First-principles data

compound & space group & theory & result \\
\hline
Na2SnTeO6 & R-3 & CAM-B3LYP+SOC & unit cell volume (hexagonal axes, 30 atoms) 342.6 Å³ \\
Be2SnSiP4 & Pmn21 & r2SCAN+rVV10 & unit cell volume 289.6 Å³; number of formula units Z 2 \\
Sr2PtRh3 & R-3m & DFT-HSE06 & unit-cell volume (hexagonal axes) 342.0 Å³; number of formula units Z 3 \\
iridium nickel silicide (IrNiSi$_{2}$) & Pmm2 & DFT-PBE & unit cell volume 154.1 Å³; number of atoms in the cell 12; volume per atom 12.84 Å³ \\
IrPd$_{7}$ intermetallic & Fm$\bar{3}$m & GFN1-xTB (tight binding) & conventional cell volume (32 atoms) 499.8 Å³ \\
lithium nickel tin oxide (LiNiSnO$_{4}$) & Imma & r2SCAN+U & volume of the unit cell (28 atoms) 307.7 Å³ \\
beta-In$_{2}$Se$_{3}$ & - & rev-vdW-DF2 & unit cell volume (hexagonal axes, 15 atoms) 382.2 Å³ \\
Ta3TiCN3 & P4mm & DFT-PBEsol & unit cell volume (Z = 1) 82.75 Å³ \\
lanthanum zirconium niobium nitride (LaZrNbN$_{3}$) & P2$_{1}$/m & PET-OMAD-S (machine-learned potential) & unit-cell volume 157.5 Å³; number of formula units Z 2 \\
ZrIr$_{2}$SSe$_{5}$ & Cm & optPBE-vdW & unit cell volume 406.2 Å³; number of formula units Z 2 \\
Co$_{2}$PtNiAlSi & I2$_{1}$2$_{1}$2$_{1}$ & DFT-HSE06 & unit-cell volume 316.0 Å³; number of atoms in the cell 24 \\
KSnP & R3m & HSE06+D3 & conventional cell volume (hexagonal axes) 252.4 Å³; number of atoms in the cell 9 \\
tetragonal LaC$_{2}$ & - & DFT-r2SCAN & unit cell volume (Z = 2) 102.8 Å³ \\
zirconium manganese nitride (Zr$_{4}$MnN$_{2}$) & I4/mmm & DFT-r2SCAN & unit cell volume 221.5 Å³; number of formula units Z 2 \\
LiBPO$_{4}$F & Cc & DFT-r2SCAN & volume of the unit cell 343.0 Å³; number of formula units Z 4; volume per atom 10.72 Å³ \\
Na2Te2O7 & Imma & DFT-r2SCAN & volume of the unit cell (44 atoms) 547.4 Å³ \\
CuAlSn2 & P21 & DFT-r2SCAN & unit cell volume (80 atoms) 1929 Å³; volume per atom 24.11 Å³ \\
Ti5CN4 & R-3m & DFT-r2SCAN & unit-cell volume (hexagonal axes, Z = 3) 288.0 Å³ \\
cobalt aluminum silicide (Co$_{2}$Al$_{2}$Si) & P$\bar{3}$m1 & HISS & unit cell volume 61.37 Å³; number of atoms in the cell 5 \\
lithium fluoride (LiF$_{5}$) & I4$_{1}$/amd & DFT-PBEsol & cell volume V (24 atoms) 275.9 Å³ \\
LaYPtPd intermetallic & Amm2 & HSEsol & volume of the conventional unit cell 184.9 Å³; number of formula units Z 2 \\
holmium erbium sulfide (Ho$_{6}$ErS$_{8}$) & Fm$\bar{3}$m & DFT-PBEsol & volume of the conventional unit cell (60 atoms) 1262 Å³ \\
bismuth scandium telluride (BiSc$_{4}$Te$_{3}$) & P$\bar{3}$m1 & r2SCAN+rVV10 & volume of the unit cell 204.6 Å³; number of formula units Z 1 \\
yttrium aluminum telluride (Y$_{3}$AlTe$_{6}$) & Cmc2$_{1}$ & r2SCAN+rVV10 & cell volume V 1288 Å³; number of formula units Z 4 \\
Hf$_{3}$Ge$_{3}$N$_{8}$ & R3 & DFT-PBE & unit-cell volume (hexagonal axes) 574.4 Å³; number of formula units Z 3 \\
zirconium germanide (ZrGe$_{7}$) & Pmma & DFT-r2SCAN & unit-cell volume 1694 Å³; number of formula units Z 10; volume per atom 21.18 Å³ \\
BaSr$_{2}$Tl$_{3}$Sn$_{3}$H$_{3}$ & R3 & PBEsol+D3(BJ) & unit-cell volume (hexagonal axes, 36 atoms) 854.4 Å³ \\
PbNi$_{2}$TeO$_{6}$ & Cmcm & r2SCAN+rVV10 & cell volume 551.2 Å³; number of formula units Z 4 \\
BaSr(O$_{2}$)$_{2}$ & C2/m & DFT-r2SCAN & volume of the unit cell 186.8 Å³; number of formula units Z 2; volume per atom 15.57 Å³ \\
TiCuCoAl intermetallic & P4mm & PET-OMat-S (machine-learned potential) & conventional cell volume (Z = 1) 52.55 Å³; volume per atom 13.14 Å³ \\
cesium scandium sulfide (CsScS$_{2}$) & R3m & DFT-HSE06 & cell volume (hexagonal axes, 12 atoms) 310.9 Å³ \\
SnTaGe2 & P3m1 & DFT-PBE & unit cell volume (Z = 1) 111.5 Å³ \\